Computed values

When a two-dimensional crystal of trigonal ScGe2SbS5 (P3m1) (layer count 2) is calculated with rVV10, the cleavage energy is 0.50 J m-2. When tetragonal RbBF4 (P4/nbm) is calculated with r²SCAN, the calculated density is 3.09 g cm⁻³, the formation energy ΔE_cp relative to the most competing phases is 31 meV per atom and the cohesive energy (E_coh) is 4.93 eV atom⁻¹. We ran r²SCAN+U on rhombohedral strontium cobalt oxide Sr4Co4O11 (R-3m) and found that its calculated electronic band gap is 0.00 eV. When cubic intermetallic Nb6InSn (Pm-3) is calculated with PBEsol, the cell volume per atom is 18.2 Å3/atom. We ran HSE06 on Ga2HfS4 (P63/mmc) and found that its calculated E_g (direct) is 2.35 eV. We ran PBEsol on ruthenarsenite (RuAs) and found that its calculated density is 9.82 g cm⁻³ and its electronic density of states at the Fermi level N(E_F) is 0.74 per eV per atom. We ran PBEsol on rock-salt PbSe (ε_biax = -1.5% in the (111) plane) and found that its lattice parameter a is 6.068 Å, its calculated density is 8.514 g cm⁻³, its average nearest-neighbor distance is 3.034 Å, its shortest Pb–neighbor distance in the first coordination shell is 3.034 Å, its d_max from Pb to its first coordination shell is 3.034 Å and its strain perpendicular to the (111) plane is 1.669 %. As measured, unstrained PbSe (clausthalite, Fm-3m) has a density of 8.284 g/cm³ (single crystal). As measured, unstrained PbSe (cubic, Fm-3m) has a = 6.124 Å (299 K). We ran r²SCAN+rVV10 on monoclinic potassium zirconium sulfide K2Zr2S5 (C2/m) and found that its calculated density is 2.93 g cm⁻³, its formation energy ΔE_cp relative to the most competing phases is 3 meV per atom and its cohesive energy (E_coh) is 5.00 eV atom⁻¹. We ran r²SCAN on YZrF7 (P21/m) and found that its cell volume per atom is 15.6 Å3/atom. We ran HSE06 on cubic Cs2TlAsCl6 (Fm-3m) and found that its calculated electronic band gap is 2.05 eV. We ran r²SCAN on hexagonal Lu2(O2)3 (P63/mmc) and found that its calculated density is 4.04 g cm⁻³, its formation energy ΔE_cp relative to the most competing phases is 601 meV per atom and its cohesive energy (E_coh) is 5.03 eV atom⁻¹. When HfTa3B8 (P6/mmm) is calculated with PET-OMAD-S (machine-learned potential), the cell volume per atom is 9.2 Å3/atom.